Simulation summary

## NdAgCs₂Br₆ (space group Fm-3m, No. 225)
r2SCAN+rVV10 results
volume of the unit cell (40 atoms): 1454 Å³

## ReBaO₃ (space group Pm-3m, No. 221)
r2SCAN results
unit cell volume (Z = 1): 66.10 Å³
volume per atom: 13.22 Å³

## InHgAc (space group P6₃mc, No. 186)
r2SCAN+rVV10 results
unit-cell volume (6 atoms): 177.9 Å³
volume per atom: 29.65 Å³

## AlN (space group R3m, No. 160)
r2SCAN+D3(BJ) results
cell volume V (hexagonal axes, 30 atoms): 309.8 Å³

## pyrite-type MnSe₂ (space group Pa-3, No. 205)
r2SCAN+rVV10 results
unit cell volume: 258.1 Å³
number of formula units Z: 4

## MgSiO₃ (space group P-1, No. 2)
PBE0 results
volume of the unit cell: 662.4 Å³
number of atoms in the cell: 60

## Sn₂C₃Si₃ (space group Cm, No. 8)
LDA results
unit cell volume (Z = 2): 235.0 Å³
volume per atom: 14.68 Å³

## Ti3NiAl2C (space group Fd-3m)
r2SCAN results
unit cell volume (112 atoms): 1485 Å³

## TiSiTe (space group P4/nmm, No. 129)
r2SCAN+rVV10 results
unit-cell volume: 120.7 Å³
number of formula units Z: 2
volume per atom: 20.12 Å³

## FrLiHgTeSe (space group C2221)
PBEsol results
unit cell volume: 617.7 Å³
number of formula units Z: 4

## Ti3Co3NiPtAl2 (space group Cm)
r2SCAN results
unit-cell volume (20 atoms): 266.2 Å³

## Ga₂InP₃ (space group I-4m2, No. 119)
r2SCAN results
conventional cell volume (12 atoms): 263.6 Å³
volume per atom: 21.97 Å³

## SnZr₃ (space group Fm-3m, No. 225)
r2SCAN results
cell volume V (16 atoms): 353.9 Å³

## Co₂Ag₃F₇ (space group Imm2, No. 44)
r2SCAN+U results
unit-cell volume (Z = 2): 315.4 Å³
volume per atom: 13.14 Å³

## Pb₆S₃SeTe₂ (space group C2/m, No. 12)
r2SCAN results
unit-cell volume (24 atoms): 711.9 Å³

## AuCs₅O₂Se (space group P4/mmm, No. 123)
LAK results
cell volume V: 347.9 Å³
number of atoms in the cell: 9